Calculated properties

- beta-iron disilicide, temperature: 600, carriers: holes, doping: 19: r2SCAN AMSET peak σS² along the most favorable axis divided by σS² along the least favorable axis at equal p-type doping and 600 K 1.8, ZT_max (p-type, T = 600 K, κ_ph assumed) 0.84, hole deformation potential 1.8 eV, electronic contribution to the dielectric constant as entered in AMSET 21.0, static dielectric constant ε_s (AMSET input) 39.2, effective PO phonon energy ħω_PO 57 meV